Simulation summary

formula & space group & system & theory & remark & result \\
\hline
h-BN & - & pair made of magnesium incorporated on the boron sublattice and antisite nitrogen on the boron sublattice & DFT (r2SCAN) & - & double donor level (2+/+) above E$_v$ -0.06 eV; donor level (+/0) above E$_v$ 1.45 eV; acceptor level (0/-) above E$_v$ 2.91 eV \\
HfZrO$_4$ (hafnium zirconium oxide) & Pc, monoclinic & pair made of lanthanum incorporated on the zirconium sublattice and tantalum incorporated on the hafnium sublattice, long-range-ordered alloy & DFT (r2SCAN) & the host may rearrange around La_Zr–Ta_Hf(+2) & double donor level (2+/+) above E$_v$ -0.18 eV \\
RbKS (rubidium potassium sulfide) & Pnma, orthorhombic & chlorine incorporated on the sulfur sublattice & r2SCAN+rVV10 with HSE06 band edges & - & donor level (+/0) above E$_v$ 3.33 eV; donor level (+/0) below E$_c$ 0.08 eV \\
S2 Se1 Zn3 & Cc, monoclinic & fluorine incorporated on the selenium sublattice & r2SCAN with HSE06 band edges & - & transition level (+/-) above E$_v$ 2.24 eV; transition level (+/-) below E$_c$ 0.74 eV \\